Calculated properties

## Sc3Au4Zn2 (space group Amm2)
r2SCAN meta-GGA results
formation energy relative to the convex hull: 30 meV per atom
cohesive energy: 3.90 eV/atom
electronic DOS g(EF): 0.69 per eV per atom
unenhanced Sommerfeld coefficient γ: 14.58 mJ/(mol K²)
density: 10.58 g/cm³
formation energy per atom including spin-orbit coupling: -0.743 eV/atom

## Sn3ZnIr2Ca2 (space group Cm)
r2SCAN meta-GGA results
formation energy relative to the convex hull: 15 meV per atom
cohesive energy: 4.28 eV/atom
electronic DOS g(EF): 0.41 per eV per atom
unenhanced Sommerfeld coefficient γ: 7.76 mJ/(mol K²)
density: 8.53 g/cm³
formation energy per atom including spin-orbit coupling: -0.564 eV/atom

## AgY2Se (space group Cmcm)
r2SCAN meta-GGA results
formation energy relative to the convex hull: 0.0 meV per atom
cohesive energy: 4.59 eV/atom
electronic DOS g(EF): 0.50 per eV per atom
unenhanced Sommerfeld coefficient γ: 4.72 mJ/(mol K²)
density: 6.17 g/cm³

## Fe2YC2 (space group I4/mmm)
r2SCAN meta-GGA results
formation energy relative to the convex hull: 178 meV per atom
cohesive energy: 5.81 eV/atom
electronic DOS g(EF): 0.45 per eV per atom
unenhanced Sommerfeld coefficient γ: 5.30 mJ/(mol K²)
density: 6.65 g/cm³

## Ga4Au2Ba3 (space group C2/m)
r2SCAN meta-GGA results
formation energy relative to the convex hull: 52 meV per atom
cohesive energy: 3.33 eV/atom
electronic DOS g(EF): 0.54 per eV per atom
unenhanced Sommerfeld coefficient γ: 11.34 mJ/(mol K²)
density: 6.98 g/cm³
formation energy per atom including spin-orbit coupling: -0.640 eV/atom

## Ba4MgIr3O12 (space group R-3m)
r2SCAN meta-GGA results
formation energy relative to the convex hull: 0.0 meV per atom
cohesive energy: 5.34 eV/atom
electronic DOS g(EF): 0.51 per eV per atom
unenhanced Sommerfeld coefficient γ: 24.2 mJ/(mol K²)
density: 8.04 g/cm³
formation energy per atom including spin-orbit coupling: -2.084 eV/atom

## BaFe8As4 (space group I4/m)
r2SCAN meta-GGA results
formation energy relative to the convex hull: 35 meV per atom
cohesive energy: 4.18 eV/atom
electronic DOS g(EF): 0.44 per eV per atom
unenhanced Sommerfeld coefficient γ: 13.4 mJ/(mol K²)
density: 6.91 g/cm³

## ordered BaZn2Ga1.5Al0.5 (space group P-4m2)
r2SCAN meta-GGA results
formation energy relative to the convex hull: 39 meV per atom
cohesive energy: 2.56 eV/atom
electronic DOS g(EF): 0.42 per eV per atom
unenhanced Sommerfeld coefficient γ: 4.95 mJ/(mol K²)
density: 5.83 g/cm³